crystal & space group & theory & result \\
\hline
La$_{3}$AgIn$_{2}$ & P$\bar{3}$m1 & r2SCAN & states at the Fermi level per eV per atom of its element (La 5d) 1.19; states at the Fermi level per eV per atom of its element (La 4f) 0.085; states at the Fermi level per eV per atom of its element (Ag 4d) 0.080; states at the Fermi level per eV per atom of its element (In 5s) 0.032; states at the Fermi level per eV per atom of its element (In 5p) 0.48 \\
Ca$_{2}$MnIr$_{3}$Ge$_{4}$ & P$\bar{4}$m2 & r2SCAN & states at the Fermi level per eV per atom of its element (Ca 3d) 0.37; states at the Fermi level per eV per atom of its element (Mn 3d) 0.68; states at the Fermi level per eV per atom of its element (Ir 5d) 0.61; states at the Fermi level per eV per atom of its element (Ge 4s) 0.037; states at the Fermi level per eV per atom of its element (Ge 4p) 0.42 \\
Ca$_{2}$AgIn & Pmma & r2SCAN & states at the Fermi level per eV per atom of its element (Ca 3d) 0.50; states at the Fermi level per eV per atom of its element (Ag 4d) 0.026; states at the Fermi level per eV per atom of its element (In 5s) 0.041; states at the Fermi level per eV per atom of its element (In 5p) 0.58 \\
BaAuSnGe$_{2}$ & I4mm & r2SCAN & states at the Fermi level per eV per atom of its element (Ba 5d) 0.14; states at the Fermi level per eV per atom of its element (Au 5d) 0.065; states at the Fermi level per eV per atom of its element (Sn 5s) 0.023; states at the Fermi level per eV per atom of its element (Sn 5p) 0.25; states at the Fermi level per eV per atom of its element (Ge 4s) 0.046; states at the Fermi level per eV per atom of its element (Ge 4p) 0.28 \\
MnCu$_{14}$Al & Amm2 & r2SCAN & states at the Fermi level per eV per atom of its element (Mn 3d) 0.79; states at the Fermi level per eV per atom of its element (Cu 3d) 0.11; states at the Fermi level per eV per atom of its element (Al 3p) 0.56 \\
YCoP & P6$_{3}$/mmc & r2SCAN & states at the Fermi level per eV per atom of its element (Y 4d) 0.38; states at the Fermi level per eV per atom of its element (Co 3d) 0.75; states at the Fermi level per eV per atom of its element (P 3p) 0.21 \\
Zr$_{2}$Pt$_{9}$Ag & P4/mmm & r2SCAN & states at the Fermi level per eV per atom of its element (Zr 4d) 0.29; states at the Fermi level per eV per atom of its element (Pt 5d) 0.71; states at the Fermi level per eV per atom of its element (Ag 4d) 0.18 \\
VFe6Al5 & C2/m & r2SCAN & states at the Fermi level per eV per atom of its element (V 3d) 0.55; states at the Fermi level per eV per atom of its element (Fe 3d) 0.60; states at the Fermi level per eV per atom of its element (Al 3p) 0.097 \\
Hf$_{2}$MoAl & P4/mmm & r2SCAN & states at the Fermi level per eV per atom of its element (Hf 5d) 0.52; states at the Fermi level per eV per atom of its element (Mo 4d) 0.57; states at the Fermi level per eV per atom of its element (Al 3p) 0.36 \\
MgZrRhGa & F-43m & r2SCAN & states at the Fermi level per eV per atom of its element (Zr 4d) 1.06; states at the Fermi level per eV per atom of its element (Rh 4d) 0.58; states at the Fermi level per eV per atom of its element (Ga 4s) 0.042; states at the Fermi level per eV per atom of its element (Ga 4p) 0.23 \\
Hf$_{2}$Pt$_{9}$In & P4/mmm & r2SCAN & states at the Fermi level per eV per atom of its element (Hf 5d) 0.075; states at the Fermi level per eV per atom of its element (Pt 5d) 0.41; states at the Fermi level per eV per atom of its element (In 5s) 0.019; states at the Fermi level per eV per atom of its element (In 5p) 0.070 \\
TiZnAl & P-6m2 & r2SCAN & states at the Fermi level per eV per atom of its element (Ti 3d) 0.95; states at the Fermi level per eV per atom of its element (Zn 3d) 0.016; states at the Fermi level per eV per atom of its element (Al 3p) 0.097 \\
PtAg$_{3}$ & P$\bar{6}$m2 & r2SCAN & states at the Fermi level per eV per atom of its element (Pt 5d) 0.58; states at the Fermi level per eV per atom of its element (Ag 4d) 0.037 \\
Au2SiSb & R-3m & r2SCAN & states at the Fermi level per eV per atom of its element (Au 5d) 0.10; states at the Fermi level per eV per atom of its element (Si 3p) 0.50; states at the Fermi level per eV per atom of its element (Sb 5s) 0.027; states at the Fermi level per eV per atom of its element (Sb 5p) 0.51 \\
CaPd$_{4}$Au$_{8}$ & I4/mmm & r2SCAN & states at the Fermi level per eV per atom of its element (Ca 3d) 0.15; states at the Fermi level per eV per atom of its element (Pd 4d) 0.35; states at the Fermi level per eV per atom of its element (Au 5d) 0.11 \\
ZrNi$_{3}$Zn$_{2}$ & P$\bar{3}$m1 & r2SCAN & states at the Fermi level per eV per atom of its element (Zr 4d) 0.76; states at the Fermi level per eV per atom of its element (Ni 3d) 0.52; states at the Fermi level per eV per atom of its element (Zn 3d) 0.011 \\
Ba$_{6}$Bi$_{2}$NF & Fm$\bar{3}$m & r²SCAN+rVV10 & states at the Fermi level per eV per atom of its element (Ba 5d) 0.87; states at the Fermi level per eV per atom of its element (Bi 6s) 0.015; states at the Fermi level per eV per atom of its element (Bi 6p) 0.087; states at the Fermi level per eV per atom of its element (N 2p) 0.012; states at the Fermi level per eV per atom of its element (F 2p) 0.013 \\
Ca$_{2}$AgGe$_{3}$ & Fddd & r2SCAN & states at the Fermi level per eV per atom of its element (Ca 3d) 0.20; states at the Fermi level per eV per atom of its element (Ag 4d) 0.023; states at the Fermi level per eV per atom of its element (Ge 4s) 0.008; states at the Fermi level per eV per atom of its element (Ge 4p) 0.20 \\
WRh$_{2}$Ir & Ama2 & r2SCAN & states at the Fermi level per eV per atom of its element (W 5d) 0.50; states at the Fermi level per eV per atom of its element (Rh 4d) 0.74; states at the Fermi level per eV per atom of its element (Ir 5d) 0.60 \\
Zr2VZnN & P4/mmm & r2SCAN & states at the Fermi level per eV per atom of its element (Zr 4d) 0.24; states at the Fermi level per eV per atom of its element (V 3d) 0.19; states at the Fermi level per eV per atom of its element (Zn 3d) 0.007; states at the Fermi level per eV per atom of its element (N 2p) 0.010 \\
Cu$_{3}$Ga$_{4}$ & C2/m & r2SCAN & states at the Fermi level per eV per atom of its element (Cu 3d) 0.093; states at the Fermi level per eV per atom of its element (Ga 4s) 0.079; states at the Fermi level per eV per atom of its element (Ga 4p) 0.37 \\
CoIrS$_{4}$ & P2$_{1}$/c & r2SCAN & states at the Fermi level per eV per atom of its element (Co 3d) 0.10; states at the Fermi level per eV per atom of its element (Ir 5d) 0.059; states at the Fermi level per eV per atom of its element (S 3p) 0.099 \\
Ti$_{3}$Bi & Cmcm & r2SCAN & states at the Fermi level per eV per atom of its element (Ti 3d) 0.82; states at the Fermi level per eV per atom of its element (Bi 6s) 0.005; states at the Fermi level per eV per atom of its element (Bi 6p) 0.083 \\
W$_{2}$MoAl & P4$_{2}$/mmc & r2SCAN & states at the Fermi level per eV per atom of its element (W 5d) 0.44; states at the Fermi level per eV per atom of its element (Mo 4d) 0.48; states at the Fermi level per eV per atom of its element (Al 3p) 0.13 \\